CdZr2Mo (P4/mmm, tetragonal) | DFT-LDA | unit cell volume (Z = 1) 75.68 Å³ | volume per atom 18.92 Å³
WSTe (R3m) | optB88-vdW | unit cell volume (hexagonal axes) 198.9 Å³ | number of formula units Z 3
Ir4Rh4Zn4Al3Ge (P-42m, tetragonal) | HSE | unit cell volume (Z = 1) 213.5 Å³
infinite-layer CaCuO2 | vdW-DF2 | unit cell volume (Z = 1) 51.39 Å³
Sc5CSe4 (I4/m, tetragonal) | r²SCAN | unit cell volume 381.4 Å³ | number of atoms in the cell 20 | volume per atom 19.07 Å³
ErPtCu4 (R3m, rhombohedral) | r²SCAN | unit cell volume (hexagonal axes, 18 atoms) 265.9 Å³
W2FePt9 (P4/mmm) | r²SCAN | unit cell volume 181.7 Å³ | number of atoms in the cell 12 | volume per atom 15.14 Å³
LaMn2Ga2 (I4/mmm, tetragonal) | HSE (remark: not the ground state) | unit cell volume 216.4 Å³ | number of formula units Z 2